DFT results

Cs2SCl4Br2 in I4/mmm by PBEsol => Debye temperature Θ_D from the average sound velocity 144.0 K
orthorhombic CaRhBi in Pnma by PBEsol => Debye temperature Θ_D from the average sound velocity 207.5 K
Li5GaO4 in P2/m by PBEsol => Debye temperature Θ_D from the average sound velocity 702.5 K
rhombohedral CaLaAsSe in R3m by PBEsol => Debye temperature Θ_D from the average sound velocity 288.7 K
B2 Mo0.5W0.5, 1/1 SL by WC => Debye temperature Θ_D from the average sound velocity 414.6 K
trigonal InGeP in P3m1 by PET-OMAD-S (machine-learned potential) => Debye temperature Θ_D from the average sound velocity 245.3 K
orthorhombic Ge2C in C2221 by r2SCAN => Debye temperature Θ_D from the average sound velocity 530.4 K
tetragonal ordered Hf0.5Ti0.5Ag in P4mm by PBEsol => Debye temperature Θ_D from the average sound velocity 301.1 K
tetragonal Ru2Ni in I4/mmm by HSE06 => Debye temperature Θ_D from the average sound velocity 495.8 K
monoclinic BaRaPdO3 in C2/c by PET-MAD-S 1.6 (machine-learned potential) => Debye temperature Θ_D from the average sound velocity 294.6 K
orthorhombic SrPdInGa3 in Cmcm by PET-OMat-S (machine-learned potential) => Debye temperature Θ_D from the average sound velocity 229.2 K
BiGaO2S in P4mm by rVV10 => Debye temperature Θ_D from the average sound velocity 313.3 K
rhombohedral ZnCdSn2O6 in R32 by MACE-MPA-0 (machine-learned potential) => Debye temperature Θ_D from the average sound velocity 456.7 K
orthorhombic K2PdF3Cl in Amm2 by r2SCAN => Debye temperature Θ_D from the average sound velocity 233.7 K
cubic LaScAl2 in Fm-3m by PBEsol => Debye temperature Θ_D from the average sound velocity 357.7 K
orthorhombic HfIrPd in Cmcm by r2SCAN => Debye temperature Θ_D from the average sound velocity 256.9 K
Ca2MgSe3 in P-3m1 by PBEsol => Debye temperature Θ_D from the average sound velocity 340.5 K
VSnO4 in Pmn21 by PBEsol => Debye temperature Θ_D from the average sound velocity 413.8 K
orthorhombic KAuS in Cmcm by PBEsol => Debye temperature Θ_D from the average sound velocity 132.0 K
hexagonal MgZrPd2 in P63/mmc by EAM (force field) (remark: doubtful: it relaxed to a cell whose proportions differ from the given one's by over 8%) => Debye temperature Θ_D from the average sound velocity 236.8 K
trigonal BAl3SbAs3 in P3m1 by PBEsol => Debye temperature Θ_D from the average sound velocity 343.4 K
CaZnGe2N4 in I-4 by PBEsol => Debye temperature Θ_D from the average sound velocity 472.1 K
monoclinic Ir2Rh3Pt2 in C2/m by r2SCAN => Debye temperature Θ_D from the average sound velocity 404.4 K
hexagonal Sc3AlB8 in P6/mmm by PET-OMAD-S (machine-learned potential) => Debye temperature Θ_D from the average sound velocity 1058 K
tetragonal RuAu7 in I4/mmm by SevenNet-0 (machine-learned potential) (remark: doubtful) => Debye temperature Θ_D from the average sound velocity 113.7 K
InAlPSb in Pmc21 by PET-OMAD-S (machine-learned potential) => Debye temperature Θ_D from the average sound velocity 265.9 K
Y4As3N in Pm-3m by vdW-DF2 => Debye temperature Θ_D from the average sound velocity 375.4 K
monoclinic Lu2Se3 in C2/m by PBEsol => Debye temperature Θ_D from the average sound velocity 232.8 K
orthorhombic Cu3MoN4 in Pmn21 by PBEsol => Debye temperature Θ_D from the average sound velocity 431.1 K
orthorhombic NbZr3C2N2 in Cmmm by PBEsol => Debye temperature Θ_D from the average sound velocity 719.1 K
tetragonal ZrTaRh2 in P4/mmm by PBEsol => Debye temperature Θ_D from the average sound velocity 263.3 K
monoclinic GdScO3 in P21/m by r2SCAN => Debye temperature Θ_D from the average sound velocity 405.1 K